W2Y2C3 in C2/m, #12; r2SCAN; ε′(633 nm): 3.6; imaginary dielectric function ε2(633 nm): 15
GaPd5Mg4 in P4/mmm, #123; r2SCAN; ε′(633 nm): -9.7; imaginary dielectric function ε2(633 nm): 8.0